Task: estimate the PBE result for VNiF (space group R3m).
Answer: cell volume (hexagonal axes) 104.2 Å³ and number of atoms in the cell 9

Task: estimate the GFN1-xTB (tight binding) result for WMo3S6Se2 (space group Imm2, #44) (remark: doubtful: it relaxed to a cell whose proportions differ from the given one's by over 8%).
Answer: unit cell volume 432.6 Å³ and number of atoms in the cell 24

Q: What does r2SCAN+rVV10 give for AlSBr (space group C2/m, #12)?
A: The unit cell volume (12 atoms) is 310.9 Å³.

Task: estimate the r2SCAN result for AgNaCu2Se2 (space group P-3m1, #164).
Answer: unit cell volume 112.8 Å³ and number of formula units Z 1

Q: What does PBEsol give for LiBGeS4 (space group C2, #5)?
A: The unit cell volume is 855.8 Å³ and the number of atoms in the cell is 42.

Task: estimate the HISS result for SrAg2AlGe (space group Imm2, #44).
Answer: unit cell volume 220.0 Å³ and number of atoms in the cell 10

Task: estimate the PBEsol result for RhIn2 (space group Fm-3m, #225).
Answer: volume of the conventional unit cell (12 atoms) 247.6 Å³

Task: estimate the r2SCAN+rVV10 result for Mg24Zn7MnTe32 (space group P-43m, #215).
Answer: unit cell volume 2057 Å³ and number of atoms in the cell 64

Task: estimate the r2SCAN result for HfZrCuZn (space group P4mm, #99).
Answer: conventional cell volume (4 atoms) 70.04 Å³

Q: What does PET-OMAD-S (machine-learned potential) give for HfSnGe2O8 (space group Cmmm)?
A: The cell volume (24 atoms) is 260.5 Å³ and the volume per atom is 10.85 Å³.

Task: estimate the r2SCAN result for WS3 (space group Imma, #74).
Answer: conventional cell volume (16 atoms) 310.7 Å³

Q: What does EAM (force field) give for CoCu2 (space group I4/mmm, #139)?
A: The volume of the unit cell (6 atoms) is 69.61 Å³ and the volume per atom is 11.60 Å³.